| Compound | Space group | Functional | Result |
|---|---|---|---|
| B2 YMg | Pm-3m, No. 221 | SCAN | conventional cell volume (Z = 1) 54.96 Å³ |
| WMn3B4 | P21/m, No. 11 | r2SCAN | cell volume 146.1 Å³; number of atoms in the cell 16 |
| PtSi | F-43m, No. 216 | MACE-MPA-0 (machine-learned potential) | volume of the unit cell (8 atoms) 157.8 Å³; volume per atom 19.72 Å³ |
| TcCo2Ga8 | Cmmm, No. 65 | r2SCAN | conventional cell volume (Z = 2) 359.9 Å³ |
| Ag2O3 | Fdd2, No. 43 | HSE06 | unit cell volume (40 atoms) 507.6 Å³ |
| Sc8Hf7WN16 | R-3m, No. 166 | r2SCAN | unit-cell volume (hexagonal axes, Z = 3) 1089 Å³; volume per atom 11.34 Å³ |
| PbGeCO | P3m1 | r2SCAN+rVV10 | unit cell volume (4 atoms) 65.13 Å³; volume per atom 16.28 Å³ |
| La2Mg4RhPd | Amm2, No. 38 | r2SCAN | cell volume V 374.6 Å³; number of formula units Z 2 |
| Y5Sc3Se8 | R-3m, No. 166 | r2SCAN | cell volume V (hexagonal axes) 1084 Å³; number of atoms in the cell 48 |
| CsBaPaS4 | I4mm | r2SCAN+rVV10 | unit cell volume 448.1 Å³; number of atoms in the cell 14; volume per atom 32.01 Å³ |
| InGaAs2 | Pmn21, No. 31 | PBEsol | unit cell volume 202.6 Å³; number of atoms in the cell 8; volume per atom 25.32 Å³ |
| Al2Te3 | Imm2, No. 44 | r2SCAN+rVV10 | cell volume V (Z = 2) 318.9 Å³ |
| BaSrLuAsO6 | F-43m | r2SCAN | volume of the conventional unit cell (Z = 4) 522.3 Å³; volume per atom 13.06 Å³ |
| Li3VO4 | I-42m, No. 121 | HSE06 | unit cell volume (16 atoms) 168.8 Å³ |
| SrPbMgH6 | P3m1, No. 156 | PBEsol | cell volume (9 atoms) 106.6 Å³ |
| NbSn2S5Se | P3m1, No. 156 | PBE+D3(BJ) | cell volume (9 atoms) 194.5 Å³ |
| NiZr2Te2 | R-3m, No. 166 | r2SCAN | unit cell volume (hexagonal axes) 381.0 Å³; number of formula units Z 3 |
| TiPt5P | P4/mmm, No. 123 | mBEEF | unit-cell volume 102.6 Å³; number of formula units Z 1; volume per atom 14.65 Å³ |
| berthierite (FeSb2S4) | Pnma | r2SCAN+D4 | unit cell volume 607.6 Å³; number of atoms in the cell 28; volume per atom 21.70 Å³ |
| Be2CoCl6 | C2/c, No. 15 | r2SCAN+U | volume of the unit cell 824.8 Å³; number of formula units Z 4 |
| IrB2 | P63/mmc | r2SCAN+rVV10 | cell volume V 56.64 Å³; number of atoms in the cell 6 |
| Mg(XeF2)2(AsF6)2 | Pbam, No. 55 | r2SCAN+rVV10 | volume of the conventional unit cell (Z = 2) 664.4 Å³; volume per atom 15.82 Å³ |
| TaPt4S7Se3 | P3m1, No. 156 | rev-vdW-DF2 | unit cell volume (15 atoms) 293.3 Å³ |
| Li2PtSb | F-43m | rev-vdW-DF2 | unit cell volume (Z = 4) 261.5 Å³; volume per atom 16.34 Å³ |
| CsCuTe | P4/nmm, No. 129 | HSE06+D3 | unit cell volume 174.5 Å³; number of atoms in the cell 6 |
| Mo3SiC4 | P-43m | PBE | cell volume (Z = 1) 99.77 Å³; volume per atom 12.47 Å³ |
| Ni2GaAl | P4/mmm, No. 123 | r2SCAN | conventional cell volume (4 atoms) 47.28 Å³ |
| Li2Ti2MnO7 | P21/m, No. 11 | PBE+U | volume of the unit cell (Z = 2) 261.8 Å³ |
| InAl2AsSb2 | P3m1, No. 156 | r2SCAN | cell volume V 174.1 Å³; number of atoms in the cell 6 |
| FeB | Cmcm, No. 63 | PBEsol | unit cell volume 61.81 Å³; number of formula units Z 4; volume per atom 7.726 Å³ |
| NbRu2Cu | P4/mmm | r2SCAN | volume of the unit cell (4 atoms) 56.11 Å³ |
| LiCuO2 | C2/m, No. 12 | r2SCAN | unit-cell volume (Z = 2) 74.40 Å³ |